Computed values

TPSS run on rhombohedral ScGaN2 in R-3m, #166 finished: unit cell volume (hexagonal axes) = 126.6 Å³, number of atoms in the cell = 12
r²SCAN+D4 run on TiSiTe in P4/nmm finished: unit cell volume (Z = 2) = 121.8 Å³
DFT-r2SCAN run on tetragonal ZnAl in P4/nmm, #129 finished: unit cell volume (Z = 2) = 60.60 Å³
MACE-MPA-0 (machine-learned potential) run on cubic Al2VAsO8 in F-43m, #216 finished: unit cell volume (Z = 4) = 537.4 Å³
DFT-PBE run on tetragonal ZnBeS2 in I-42d, #122 finished: unit cell volume = 577.0 Å³, number of formula units Z = 8, volume per atom = 18.03 Å³
DFT-r2SCAN run on tetragonal Sc2TiN3 in I4/mmm, #139 finished: unit cell volume = 127.9 Å³, number of atoms in the cell = 12
DFT-r2SCAN run on cubic Y12Pd6Bi in Im-3, #204 finished: unit cell volume = 1006 Å³, number of atoms in the cell = 38, volume per atom = 26.47 Å³
DFT-PBE run on tetragonal GdPd2Ge2 in I4/mmm, #139 finished: unit cell volume (Z = 2) = 188.5 Å³
DFT-r2SCAN run on monoclinic LuTaSe4 in P2/c, #13 finished: unit cell volume (Z = 2) = 293.7 Å³
PET-OMat-S (machine-learned potential) run on orthorhombic MnPtNi2 in Pmmm, #47 finished: unit cell volume = 50.81 Å³, number of atoms in the cell = 4
DFT (LDA) run on tetragonal TlGaS2 in I4/mcm, #140 finished: unit cell volume (Z = 4) = 351.2 Å³, volume per atom = 21.95 Å³
PBE+U run on monoclinic Bi2Fe2Ni2O9 in P2_1/c, #14 finished: unit cell volume (Z = 2) = 414.3 Å³
r²SCAN+D3 run on BaAl2Si2 in Pnma finished: unit cell volume = 461.0 Å³, number of atoms in the cell = 20
r²SCAN+rVV10 run on triclinic Pb2MoTe2F26 in P-1, #2 finished: unit cell volume (Z = 1) = 492.6 Å³
r²SCAN+U run on monoclinic MnBO3 in C2/c, #15 finished: unit cell volume = 182.6 Å³, number of atoms in the cell = 20
MACE-MPA-0 (machine-learned potential) run on rhombohedral CaAsH in R3m, #160 finished: unit cell volume (hexagonal axes) = 177.4 Å³, number of atoms in the cell = 9
r²SCAN+SOC run on cubic LiCaIrH6 in F-43m, #216 finished: unit cell volume (Z = 4) = 344.4 Å³
DFT-PBEsol run on orthorhombic HfSn2GeO8 in Cmmm, #65 finished: unit cell volume = 277.4 Å³, number of atoms in the cell = 24
DFT-r2SCAN run on monoclinic Ba2LaPN4 in P2_1/m, #11 finished: unit cell volume = 302.1 Å³, number of formula units Z = 2
r²SCANh run on orthorhombic Hf23TiO24N16 in Pmm2, #25 finished: unit cell volume = 882.6 Å³, number of formula units Z = 1
DFT-r2SCAN run on tetragonal IrPdPt7Pb in I4/mmm, #139 finished: unit cell volume = 634.4 Å³, number of formula units Z = 4, volume per atom = 15.86 Å³
PET-OMat-S+D3(BJ) (machine-learned potential) run on orthorhombic Zr2I5Br in Amm2, #38 finished: unit cell volume = 569.8 Å³, number of formula units Z = 2
r²SCAN+U run on triclinic Bi2Cu5B4O14 in P-1, #2 finished: unit cell volume (25 atoms) = 297.0 Å³, volume per atom = 11.88 Å³
DFT-PBEsol run on tetragonal Cs2ClBr in P4/mmm, #123 finished: unit cell volume = 144.0 Å³, number of atoms in the cell = 4
PET-OMat-S (machine-learned potential) run on monoclinic PtNi3Ge2Si2 in Pm, #6 finished: unit cell volume (Z = 1) = 109.7 Å³, volume per atom = 13.72 Å³
DFT-PBEsol run on rhombohedral Zn5Se4Te in R3m, #160 finished: unit cell volume (hexagonal axes) = 702.9 Å³, number of atoms in the cell = 30, volume per atom = 23.43 Å³
DFT-r2SCAN run on monoclinic La2Si in C2/m, #12 finished: unit cell volume (Z = 4) = 365.4 Å³
DFT-r2SCAN run on Rb3K3TeS2Se3 in R3 finished: unit cell volume (hexagonal axes, 36 atoms) = 1341 Å³
r²SCAN+rVV10 run on monoclinic Y4Te7 in C2/m, #12 finished: unit cell volume = 740.3 Å³, number of formula units Z = 2
DFT-HSE06 run on orthorhombic CdBe3S3Se in Pmm2, #25 finished: unit cell volume (Z = 1) = 139.0 Å³
DFT-r2SCAN run on monoclinic ErP5O14 finished: unit cell volume (160 atoms) = 2030 Å³
PBE+D3 run on AgNO3 in R-3c (remark: doubtful: it relaxed to a cell whose proportions differ from the given one's by over 8%) finished: unit cell volume (hexagonal axes) = 388.5 Å³, number of formula units Z = 6, volume per atom = 12.95 Å³